Calculated properties

SnZrBa2O6 in Fm-3m
functional: LDA
volume of the conventional unit cell: 554.6 Å³
number of atoms in the cell: 40

thortveitite-type Ca2As2O7 in C2/m
functional: r2SCAN
unit-cell volume: 316.8 Å³
number of atoms in the cell: 22

SnIn3Pt4 in I4/mmm
functional: PBEsol
cell volume (16 atoms): 282.6 Å³

VCdInBr6 in P312
functional: HSE06
volume of the conventional unit cell (Z = 1): 265.0 Å³
volume per atom: 29.44 Å³

CoIrSr2Si2 in P-4m2
functional: PBEsol
unit-cell volume: 136.5 Å³
number of formula units Z: 1

Cr4CN in I-4m2
functional: N12
cell volume (12 atoms): 114.4 Å³

Si3GeO8 in Pmmm
functional: SevenNet-0 (machine-learned potential)
cell volume V (12 atoms): 101.4 Å³

kotulskite (PdTe) in P63/mmc
functional: PBEsol
unit cell volume (4 atoms): 84.14 Å³
volume per atom: 21.03 Å³

Nb2BaO6 in Pmma
functional: PBEsol
volume of the unit cell: 250.1 Å³
number of atoms in the cell: 18
volume per atom: 13.90 Å³

ordered BeSn0.5Si0.5As2 in I-4
functional: r2SCAN
conventional cell volume (16 atoms): 329.0 Å³
volume per atom: 20.56 Å³

MoWTaP3 in Cm
functional: PBEsol
unit cell volume: 175.5 Å³
number of atoms in the cell: 12

AlScO3 in Pm-3m
functional: MS2
cell volume (Z = 1): 47.47 Å³

Ag2BaGeS3Se in P21
functional: r2SCAN
cell volume V (16 atoms): 395.7 Å³

PtY5S4 in I4/mmm
functional: PBEsol
unit cell volume (20 atoms): 422.2 Å³

V3TlO8 in P21/m
functional: r2SCAN
conventional cell volume (24 atoms): 327.8 Å³

GaCoU in P-62m
functional: PBEsol
conventional cell volume: 141.6 Å³
number of formula units Z: 3
volume per atom: 15.73 Å³

BaSHI in P63mc
functional: r2SCAN+rVV10
conventional cell volume: 265.0 Å³
number of atoms in the cell: 8

Zn3Y2 in Cmcm
functional: r2SCAN
unit cell volume (20 atoms): 428.6 Å³

ordered Mg0.5Cd0.25Zn0.25S in R3m
functional: SG4
cell volume V (hexagonal axes, 24 atoms): 418.8 Å³

Ba2CaP2 in Cmcm
functional: r2SCAN+rVV10
unit cell volume: 660.2 Å³
number of atoms in the cell: 20

BaGe6 in Cmcm
functional: r2SCAN
unit cell volume (28 atoms): 646.5 Å³

Al4Cu2Ni3Pt in P3m1
functional: PET-OMat-S (machine-learned potential)
unit cell volume: 140.1 Å³
number of atoms in the cell: 10
volume per atom: 14.01 Å³

AlNiAgPt in Pmmm
functional: PBEsol
unit cell volume (Z = 1): 55.12 Å³

Fe4C in Pm-3m
functional: LDA
unit cell volume (Z = 1): 48.44 Å³